We ran HSE06 on KMgBO<sub>3</sub> in P2<sub>1</sub>3, cubic (temperature: 300) and found that its lattice thermal conductivity along the c axis at 300 K (BTE, HSE06) is 2.24 W/m·K.